{"formula": "NaCuC2", "sg": "P4/mmm", "case": "+0.5% uniaxial strain along [100]", "xc": "rev-vdW-DF2", "strain energy [meV/atom]": 0.022, "longitudinal stress in uniaxial tension (+) or compression (−) [GPa]": 0.191}
{"formula": "HfMgN4Sc2", "sg": "P2/m, no. 10", "xc": "r²SCAN", "cell parameter a [Å]": 5.463, "length of lattice vector b [Å]": 3.182, "unit-cell parameter c [Å]": 5.479}
{"formula": "niobium(III) oxide", "sg": "R-3, no. 148", "case": "(21-34) surface plane, Nb2O3 termination above Nb2O3", "xc": "r²SCAN", "half the trace of the surface stress tensor (tensile positive) [N/m]": 2.0}
{"formula": "As2Mg", "sg": "I4122, no. 98", "case": "point defect V_Mg", "xc": "r²SCAN with HSE06 band edges", "remark": "further charges may be stable", "(0/2+) thermodynamic transition level above the valence band edge [eV]": 0.14, "(0/2+) thermodynamic transition level below the conduction band edge [eV]": 1.35, "(1-/0) thermodynamic transition level above the valence band edge [eV]": 0.67, "(1-/0) thermodynamic transition level below the conduction band edge [eV]": 0.82, "(2-/1-) thermodynamic transition level above the valence band edge [eV]": 0.72, "(2-/1-) thermodynamic transition level below the conduction band edge [eV]": 0.77}
{"formula": "CaPZr", "sg": "P4/nmm, no. 129", "case": "(100) surface plane, film 6.2 angstroms in thickness", "xc": "PET-OMAD-S (machine-learned potential)", "E_surf [J/m^2]": 1.18}
{"formula": "Ca2CoNiO6", "sg": "I4/m, no. 87", "xc": "r²SCAN", "average spin moment per Co atom including induced moments [Bohr magnetons]": 2.99}
{"formula": "MoNV", "sg": "P3m1, no. 156", "xc": "PBEsol", "resistivity ρ at 300 K [μΩ-cm]": 19.0}
{"formula": "CsP15", "sg": "P-1, no. 2", "xc": "HSE06", "computed minimum direct band gap [eV]": 2.14, "computed E_gap with SO coupling [eV]": 2.01}
{"formula": "B4C", "sg": "Cm", "case": "H on C's site, site 2a at 0.57 0 0.92", "xc": "r²SCAN with HSE06 band edges", "(0/1+) thermodynamic transition level above the valence band edge [eV]": 0.45, "(0/1+) thermodynamic transition level below the conduction band edge [eV]": 3.35, "(1-/0) thermodynamic transition level above the valence band edge [eV]": 1.12, "(1-/0) thermodynamic transition level below the conduction band edge [eV]": 2.68}
{"formula": "Y2PdZn3Ga4", "sg": "P-4m2", "xc": "r²SCAN", "shortest Zn–Ga bond length [Å]": 2.40, "shortest Pd–Ga bond length [Å]": 2.51, "shortest Y–Zn bond length [Å]": 3.15}
{"formula": "B4MgSc", "sg": "Immm, no. 71", "xc": "r²SCAN", "atomic volume [A^3/atom]": 9.8}
{"formula": "CaNi3P2", "sg": "C2/m, no. 12", "xc": "r²SCAN", "Im ε_inter at ħω = 3 eV": 9.2, "Im ε_inter at ħω = 5 eV": 6.1}
{"formula": "N5Zr6", "sg": "C2/m, no. 12", "xc": "r²SCAN", "minimum over directions of the r2SCAN phonon-limited resistivity ρ at room temperature [μΩ-cm]": 38.21, "resistivity anisotropy ρ_max/ρ_min (r2SCAN)": 1.42, "r2SCAN electron-phonon resistivity at 77 K in the Ziman approximation [μΩ-cm]": 3.61, "phonon-limited (1/ρ)(dρ/dT) at room temperature from r2SCAN [% per K]": 0.439, "Drude relaxation time at room temperature (r2SCAN) [fs]": 7.9, "intraband plasma energy at the r2SCAN level [eV]": 3.82}
{"formula": "BaFS2Sb", "sg": "Pnma, no. 62", "xc": "HSE06+D3", "magnetization M [μB/atom]": 0.00}
{"formula": "AuCuMg6Zn4", "sg": "Imm2, no. 44", "xc": "SevenNet-0 (machine-learned potential)", "remark": "doubtful: the cell and its end members may not have kept one structure", "mixing enthalpy with respect to Amm2 AuMg3Zn2 and Amm2 CuMg3Zn2 [meV/atom]": 5.151}
{"formula": "Pb8Te", "sg": "I4/mmm, no. 139", "xc": "r²SCAN", "reflectance (λ = 450 nm) [%]": 71, "reflectance (λ = 550 nm) [%]": 67, "reflectance (λ = 633 nm) [%]": 69, "reflectance (λ = 650 nm) [%]": 70}
{"formula": "Cd4CsFe5S12", "sg": "P1, no. 1", "xc": "HSE06", "computed energy gap [eV]": 2.17}
{"formula": "La2NiSi3", "sg": "Fmmm, no. 69", "xc": "r²SCAN", "partial DOS of La 5d states at EF per eV and La atom": 1.05, "partial DOS of La 4f states at EF per eV and La atom": 0.075, "partial DOS of Ni 3d states at EF per eV and Ni atom": 0.56, "partial DOS of Si 3p states at EF per eV and Si atom": 0.26}
{"formula": "D03 Fe3Ga", "xc": "vdW-DF2", "remark": "from a calculation that gave no moduli", "C11 [GPa]": 104, "C12 [GPa]": 132, "C13 [GPa]": 132, "C33 [GPa]": 104, "C44 [GPa]": 91.1, "C66 [GPa]": 91.1}
{"formula": "InN2SnY4", "sg": "P-6m2, no. 187", "xc": "r²SCAN", "worst-axis resistivity scaling figure of merit ρ0 × λ [×10⁻¹⁶ Ω m²]": 129}
{"formula": "O8Sr2Te3", "sg": "C2/c, no. 15", "xc": "r²SCAN", "me* at 4° from [10−1] [m_e]": 0.81, "conduction-band effective mass along b [m_e]": 2.9, "me* at 9° from [101] [m_e]": 3.5}
{"formula": "BiCl6LiPb", "sg": "P-31c, no. 163", "xc": "HSE06", "computed energy gap [eV]": 3.91}
{"formula": "R32 Ni3S2(21-31)/Fddd RuAl2(001)", "xc": "r²SCAN+rVV10 with HSE06 band edges", "remark": "this method failed a lab check: a barrier's change between two metals on one substrate", "n-type Schottky barrier height [eV]": 0.658, "p-type Schottky barrier height [eV]": -0.0641}
{"formula": "BiTeCl", "sg": "P63mc", "xc": "r²SCAN + spin-orbit coupling", "remark": "The undoped crystal's own electrons and holes change the coefficient by 10 μV/K or more up to 10¹⁸ per cm³ at 600 K and up to 10¹⁹ at 900 K, and the second set's often at heavier doping and lower temperature too. Those values, of which some even have their sign reversed, hang on the gap, and on giving electrons and holes the same relaxation time. r2SCAN usually makes a gap too narrow. HSE06 gives these bands a gap of 0.78 eV", "intrinsic σ/τ at room temperature [×10¹⁸ per Ω m s]": 9.7e-06, "intrinsic σ/τ at 600 K [×10¹⁸ per Ω m s]": 0.0087, "intrinsic σ/τ at 900 K [×10¹⁸ per Ω m s]": 0.11}
{"formula": "La3O13PbSi3Tb", "sg": "P63, no. 173", "xc": "r²SCAN", "density [g/cm3]": 6.15, "E_compound − E_competing phases [meV/atom]": 2}
{"formula": "Co5GaTi4", "sg": "P4/mmm, no. 123", "xc": "r²SCAN", "reflectance (λ = 450 nm) [%]": 54, "reflectance (λ = 550 nm) [%]": 51, "reflectance (λ = 633 nm) [%]": 49, "reflectance (λ = 650 nm) [%]": 50}
{"formula": "CdCl4Na2", "sg": "Cmmm, no. 65", "xc": "PBEsol", "atomic volume [A^3/atom]": 24.8}
{"formula": "O6PaRb6", "sg": "R-3, no. 148", "xc": "r²SCAN", "saturation magnetization [T]": 0.041, "P(EF) [%]": -100}
{"formula": "Ca2MgP3Pt7", "sg": "I-4m2, no. 119", "xc": "r²SCAN", "EFG Vzz (Ca) [×10²¹ V/m²]": 0.44, "(Vxx − Vyy)/Vzz at the Ca site": 0.18, "Ca quadrupolar coupling constant CQ (absolute value) [MHz]": 0.437, "frequency of the uppermost Ca NQR line [MHz]": 0.093, "EFG Vzz (Mg) [×10²¹ V/m²]": 0.10, "(Vxx − Vyy)/Vzz at the Mg site": 0.00}
{"formula": "Ba2Ir3O8", "sg": "C2/m, no. 12", "xc": "PET-OMat-S (machine-learned potential)", "atomic volume [A^3/atom]": 15.6}
{"formula": "P63/m AcBr3(10-10) grown on F-43m AlAs(111)A", "xc": "r²SCAN+rVV10 with HSE06 band edges", "VBM of AcBr3 relative to AlAs [eV]": -2.26, "CBM of AcBr3 relative to AlAs [eV]": 0.686}
{"formula": "CoNiSi2Zr", "sg": "I-4m2, no. 119", "xc": "r²SCAN", "single-crystal elastic constant C11 [GPa]": 295, "single-crystal elastic constant C12 [GPa]": 98.3, "single-crystal elastic constant C13 [GPa]": 132, "single-crystal elastic constant C33 [GPa]": 316, "single-crystal elastic constant C44 [GPa]": 116, "single-crystal elastic constant C66 [GPa]": 116}